{"formula": "Ca2PO3N", "sg": "Pnma, #62", "xc": "HSE06", "volume of the conventional unit cell [Å³]": 347.8, "number of formula units Z": 4}